Simulation summary

## Mg6PdO8 in Fm-3m, holes
r2SCAN + spin-orbit coupling results
remark: The holes are so heavy that they may hop rather than move in bands, which the calculation assumes
Seebeck coefficient S at room temperature and doping concentration 1e+18 cm⁻³: 783 μV/K
Seebeck coefficient S at room temperature and doping concentration 1e+19 cm⁻³: 585 μV/K
Seebeck coefficient S at room temperature and doping concentration 1e+20 cm⁻³: 386 μV/K
Seebeck coefficient S at room temperature and doping concentration 1e+21 cm⁻³: 188 μV/K

## Fr<sub>2</sub>P<sub>3</sub> in #69
r2SCAN+rVV10 results
first-neighbor distance r(P–P): 2.15 angstrom
nearest-neighbour Fr–P distance: 3.65 angstrom

## C5H9NO4 in Ibam
r2SCAN+rVV10 results
Bader partial charge averaged over C sites: 0.65 e
Bader partial charge averaged over H sites: 0.34 e
Bader partial charge averaged over O sites: -1.27 e
Bader partial charge averaged over N sites: -1.18 e

## KPO3 in P21/c, Ca on K's site, site 4e at 0.23 0.08 0.88, in the growth that favours it most
r2SCAN with HSE06 band edges results
defect formation energy of the +1 charge state for E<sub>F</sub> at the valence band edge: -3.28 eV
defect formation energy of the 0 charge state for E<sub>F</sub> at the valence band edge: 2.75 eV
defect formation energy of the -1 charge state for E<sub>F</sub> at the valence band edge: 7.36 eV

## (010)-oriented PdIrSi<sub>2</sub> surface in #11, 3.5 Å film
DFT (PBEsol) results
average nearest-neighbor distance: 2.294 angstrom
distance between the top and bottom atomic planes of the slab: 1.891 angstrom
closest atom–atom distance: 2.259 angstrom

## Al4SnS7 in Pmn21, at 300 K
r2SCAN meta-GGA results
lattice thermal conductivity: 3.6 W/(m·K)
lattice contribution to thermal conductivity in the isotopically pure limit: 3.7 W/(m·K)
lattice thermal conductivity at a grain size of 100 nm: 2.0 W/(m·K)
phonon thermal diffusivity: 2.4 mm²/s
volumetric heat capacity at constant volume: 1.48 MJ/(m³ K)
heat-capacity-weighted anharmonic linewidth (% of frequency): 1.2

## SrK<sub>2</sub>O<sub>2</sub> in #60
HSE06 hybrid DFT results
magnetization M: 0.00 Bohr magnetons per atom

## a-(Zr<sub>0.32</sub>Ge<sub>0.05</sub>Te<sub>0.63</sub>)O<sub>2</sub>
r2SCAN+rVV10 results
remark: a learned potential made the glass; this method failed its lab check; its conductivities tend to be low
harmonic (Allen-Feldman) thermal conductivity at 100 K: 0.318 W/(m·K)
harmonic (Allen-Feldman) thermal conductivity at 150 K: 0.418 W/(m·K)
harmonic (Allen-Feldman) thermal conductivity at 200 K: 0.488 W/(m·K)
harmonic (Allen-Feldman) thermal conductivity at 250 K: 0.539 W/(m·K)
harmonic (Allen-Feldman) thermal conductivity at 400 K: 0.623 W/(m·K)
harmonic (Allen-Feldman) thermal conductivity at 500 K: 0.650 W/(m·K)

## Sn<sub>5</sub>Se<sub>4</sub>Te in #139
PET-MAD-S 1.6 (machine-learned potential) results
volume per atom: 28.5 Å³/atom

## β-cristobalite SiO<sub>2</sub> in #122, +4.5% shear strain between [100] and [001]
HSE06+BSE results
E<sub>b</sub> (lowest direct exciton): 1.322 eV
n at 589 nm including e–h interaction: 1.522
measured: unstrained SiO2 (quartz, P3121): refractive index = 1.5418 (at 656.3 nm, 293 K); unstrained SiO2 (α-quartz, P3121): exciton binding energy = 0.6 eV (single crystal, approximate, absorption edge minus first exciton peak)

## Ir<sub>3</sub>Cr in #221, +2% uniaxial strain along [111]
r2SCAN meta-GGA results
lowest optical-branch frequency at the BZ center (negative for an imaginary mode): 120.0 cm⁻¹

## cubic SnK<sub>2</sub>Br<sub>6</sub>
r2SCAN+rVV10 results
volume per atom: 32.1 Å³/atom

## (100)-oriented Tl<sub>2</sub>CaBr<sub>4</sub> surface in #12, 6.1 Å film
HSE06 hybrid DFT results
specific surface energy: 0.07 J/m²

## Cr<sub>2</sub>W in #227
r2SCAN meta-GGA results
C11: 342 GPa
C12: 273 GPa
C44: 131 GPa

## Al4GeO8 in C2/m, Sb on Ge's site
HSE06 hybrid DFT results
(+/-) defect level above the top of the valence band: 4.72 eV
(+/-) defect level below the bottom of the conduction band: 1.23 eV